Simulation summary

CsRb3Cu2As2 in Pm; r2SCAN+rVV10 shifted to the HSE06 gap; theoretical offset of the absorption onset above the band gap: 0.32 eV; direct optical absorption onset E_onset at 10 μm⁻¹: 2.48 eV; direct-transition absorption coefficient α(589 nm): 1.5 per μm; theoretical maximum power conversion efficiency of a 0.5 μm thick solar cell from direct absorption: 20.2 %
tetragonal Ga₂Pt₉Cr in #123; r2SCAN meta-GGA; Cr-site μ_spin magnitude (incl. SOC): 3.06 μB; total m_s (with SOC): 2.86 μB per formula unit